DFT results

Na3Ni10O20 (space group P-1, no. 2) | r²SCAN+rVV10 (remark: the magnetic order is undecided) | magnetic moment 0.00 μB per formula unit
Tl2CrTiCl6 (space group C2/m) | r2SCAN meta-GGA | magnetic moment 6.0 μB per formula unit
Na2ZnAu2Te3 (space group P6_3mc, no. 186) | r2SCAN meta-GGA | magnetic moment 0.00 μB per formula unit
PtBeZn (space group F-43m, no. 216) | r2SCAN meta-GGA | magnetic moment 0.00 μB per formula unit
CsTeO2F (space group Cm, no. 8) | r²SCAN+rVV10 | magnetic moment 0.00 μB per formula unit
Fe6Ga (space group R-3m) | r2SCAN meta-GGA | magnetic moment 15.22 μB per formula unit
Ta2Al5Co (space group Cmmm, no. 65) | r2SCAN meta-GGA (remark: not the ground state) | magnetic moment 2.82 μB per formula unit
dibarium titanate (space group Pnma, no. 62) | r²SCANh | magnetic moment 0.00 μB per formula unit
Sc5P4Se (space group I4/m) | r2SCAN meta-GGA | magnetic moment 0.00 μB per formula unit
Sr2AuGe3 (space group P6/mmm, no. 191) | r2SCAN meta-GGA | magnetic moment 0.00 μB per formula unit
Zr10ReSb5 (space group I422, no. 97) | r2SCAN meta-GGA | magnetic moment 0.00 μB per formula unit
LiMn5Ge2 (space group I-42d, no. 122) | r2SCAN meta-GGA | magnetic moment 1.97 μB per formula unit
Mn2MoN (space group P-6m2) | BLYP (remark: another spin order may be lower) | magnetic moment 1.05 μB per formula unit
Ba3HgFe4(SO4)8 (space group P-3) | r²SCAN+U (remark: the magnetic order is undecided) | magnetic moment 6.00 μB per formula unit
SrNi2F6 (space group P-31m, no. 162) | r2SCAN meta-GGA | magnetic moment 4.00 μB per formula unit
YZrGa3 (space group Cmcm, no. 63) | r2SCAN meta-GGA | magnetic moment 0.00 μB per formula unit
BaNiFeF7 (space group C2, no. 5) | r2SCAN meta-GGA | magnetic moment 0.00 μB per formula unit
BaRuTeO6 (space group P312, no. 149) | HISS (remark: other calculations of this phase find no net moment) | magnetic moment 2.00 μB per formula unit
Co4Ni (space group I4/m, no. 87) | r2SCAN meta-GGA | magnetic moment 8.08 μB per formula unit
VPbSSe3 (space group P3m1) | DFT-LDA (remark: another spin order may be lower) | magnetic moment 1.08 μB per formula unit
UFe2P2 (space group P4/nmm, no. 129) | optB86b-vdW | magnetic moment 0.26 μB per formula unit
CrSe2 (space group P-3m1) | HSE06 hybrid DFT | magnetic moment 2.46 μB per formula unit
CsCr2O6 (space group Fd-3m, no. 227) | optB86b-vdW (remark: another spin order may be lower) | magnetic moment 0.96 μB per formula unit
FeCo3B2 (space group Fmm2, no. 42) | r2SCAN meta-GGA | magnetic moment 6.54 μB per formula unit